DFT results

formula; functional; remark; result
Ti(0001)/GeS monolayer junction; r2SCAN+rVV10; the sheet didn't stay whole; "rigid work of separation 5.25 J/m²; contact work function 4.63 eV; vacuum level (VL) shift due to the added sheet 0.227 eV"
VSe2/α-In2Se3 monolayer (octahedral In down) junction; r2SCAN+rVV10; -; "rigid work of separation 0.259 J/m²; monolayer–substrate separation 3.42 Å; contact work function 5.23 eV; vacuum level (VL) shift due to the added sheet -1.17 eV"
monolayer WSe2 on TaS2; r2SCAN+rVV10; -; "rigid work of separation 0.374 J/m²; monolayer–substrate separation 3.176 Å; contact work function 6.132 eV; vacuum level (VL) shift due to the added sheet -0.729 eV"